K2CrOCl5 [Cm]; PET-OMat-S (machine-learned potential); volume of the conventional unit cell (Z = 2): 502.2 Å³
Pb3SnSb2Te4 [R-3m]; r2SCAN+rVV10; volume of the conventional unit cell (hexagonal axes, 60 atoms): 1955 Å³
Ag4SiO4 [P4_2/n]; r2SCAN+rVV10; conventional cell volume: 255.2 Å³; number of formula units Z: 2
K2Ga2Se3 [C2/m]; r2SCAN+rVV10; volume of the unit cell (Z = 4): 769.7 Å³; volume per atom: 27.49 Å³
CsB3H8 [Cmcm]; DFT-r2SCAN; volume of the conventional unit cell: 559.7 Å³; number of atoms in the cell: 48
Sr2ZrTiO6 [I4/m]; CHGNet 0.3.0 (machine-learned potential); volume of the unit cell (20 atoms): 266.1 Å³
La4As2PSe [P2/m]; r2SCAN+rVV10; unit cell volume: 229.0 Å³; number of formula units Z: 1; volume per atom: 28.62 Å³
ordered Sn0.5Ge0.5Te [R3m]; PET-MAD-S 1.6 (machine-learned potential); unit cell volume (hexagonal axes): 730.7 Å³; number of atoms in the cell: 24; volume per atom: 30.45 Å³
XeF2 [I4/mmm]; MACE-MPA-0+D3(BJ) (machine-learned potential); cell volume (Z = 2): 130.2 Å³; volume per atom: 21.71 Å³
CdZnSSe [P3m1]; DFT-PBEsol; unit cell volume: 94.33 Å³; number of formula units Z: 1; volume per atom: 23.58 Å³
ordered PbS0.2Te0.8 [C2/m]; PET-OMat-S (machine-learned potential); volume of the unit cell (20 atoms): 673.1 Å³
Sc2Ta2C3 [C2/m]; DFT-r2SCAN; volume of the conventional unit cell (14 atoms): 189.4 Å³; volume per atom: 13.53 Å³
Ba4Bi2S [I4/mmm]; PET-OMat-S (machine-learned potential); unit cell volume: 643.2 Å³; number of formula units Z: 2; volume per atom: 45.94 Å³
CuTePSe [R3m]; PET-MAD-S 1.6 (machine-learned potential); volume of the conventional unit cell (hexagonal axes, Z = 3): 292.1 Å³; volume per atom: 24.34 Å³
Fe2In3GaO9 [Cmcm]; r2SCAN+U+rVV10; unit cell volume (Z = 4): 697.8 Å³; volume per atom: 11.63 Å³
ordered Hf2.5Ti1.5CN2 [P1]; PET-OMAD-S (machine-learned potential); cell volume (14 atoms): 173.1 Å³; volume per atom: 12.37 Å³